Calculated properties

When SrYAl3O7 (Cmm2) is calculated with r2SCAN, the field gradient Vzz (Sr) is -7.49 ×10²¹ V/m², the field gradient's asymmetry (Sr) is 0.57, the quadrupole coupling size (Sr) is 55.2 MHz, the highest NQR line (Sr) is 8.95 MHz, the field gradient Vzz (Y) is -13.3 ×10²¹ V/m² and the field gradient's asymmetry (Y) is 0.35.
When ordered SrCuSn$_{0.5}$Ge$_{1.5}$ (#38) is calculated with HISS, the density of states within about 0.2 eV of the Fermi level is 0.271 states/eV per atom.